Computed values

Q: What does DFT (PBEsol) give for Al₄GeSb₂Te [I-42m]?
A: The average electron effective mass is 0.19 m₀.

Q: What does r2SCAN+rVV10 give for Rb2GeBr5Cl [I4mm]?
A: The average electron effective mass is 0.37 m₀.

Task: estimate the r2SCAN+rVV10 result for C₁₄H₂₈MnN₂O₁₂S₂ [P-1].
Answer: average electron effective mass 2.60 m₀

Task: estimate the HSE06 hybrid DFT result for Ba₂SbTaO₆ [C2/m] (remark: doubtful).
Answer: average electron effective mass 0.48 m₀

Task: estimate the HISS result for NaRuF6 [R-3] (remark: doubtful: it relaxed to a cell whose proportions differ from the given one's by over 8%).
Answer: average electron effective mass 6.82 m₀

Task: estimate the r2SCAN+rVV10 result for C₁₄H₁₂Co₃N₂O₁₂ [P-1].
Answer: average electron effective mass 4.30 m₀

Task: estimate the r2SCAN+rVV10 result for orthorhombic PbCl₂.
Answer: average electron effective mass 0.66 m₀

Task: estimate the r2SCAN+rVV10 result for K2PtCl6-type Rb₂HfCl₆.
Answer: average electron effective mass 2.00 m₀

Q: What does r2SCAN meta-GGA give for LiAg₃ZrSe₄ [P-43m]?
A: The average electron effective mass is 0.30 m₀.

Q: What does MS-PBEl give for NaKIn₂O₂ [Cm] (remark: doubtful: the gap is so narrow that the bands may be inverted)?
A: The average electron effective mass is 0.42 m₀.

Q: What does r2SCAN meta-GGA give for AlVO4-type AlPO₄ [P-1]?
A: The average electron effective mass is 0.50 m₀.

Q: What does r2SCAN+rVV10 give for GeS₂ [P4₂/nmc]?
A: The average electron effective mass is 0.26 m₀.

Q: What does r2SCAN+rVV10 give for C₆H₈ClNO [P2₁/c]?
A: The average electron effective mass is 25.00 m₀.

Task: estimate the r2SCAN+U result for Fe₂Pt₂O₇ [Fd-3m].
Answer: average electron effective mass 1.80 m₀

Q: What does r2SCAN+rVV10 give for LaMg3As3 [P63/mmc]?
A: The average electron effective mass is 0.50 m₀.

Task: estimate the DFT (PBEsol) result for PbGeO₄ [Pnc2] (remark: doubtful: the gap is so narrow that the bands may be inverted).
Answer: average electron effective mass 0.10 m₀

Q: What does HSE06 with spin-orbit coupling where it matters, over all directions give for K₂Zn₅As₄ [Cmcm]?
A: The average electron effective mass is 0.18 m₀.

Q: What does r2SCAN meta-GGA give for CaSc₂PaS₆ [R3]?
A: The average electron effective mass is 5.40 m₀.

Task: estimate the optB88-vdW result for Y2C3N6 [C2/m].
Answer: average electron effective mass 0.78 m₀

Task: estimate the r2SCAN meta-GGA result for LiMnRuO₆ [C2].
Answer: average electron effective mass 5.70 m₀

Task: estimate the r2SCAN+rVV10 result for RbNa2In3Br6 [C2/m].
Answer: average electron effective mass 0.80 m₀

Q: What does r2SCAN meta-GGA give for MgCu2SiSe4 [Pmn21] (+4.5% biaxial strain in the (010) plane)?
A: The average electron effective mass is 0.15 m₀.

Q: What does r2SCAN meta-GGA give for cubic BaZrO3 [Pm-3m]?
A: The average electron effective mass is 0.55 m₀.

Q: What does r2SCAN meta-GGA give for Ag₂MgP₂S₆ [C2/c]?
A: The average electron effective mass is 0.36 m₀.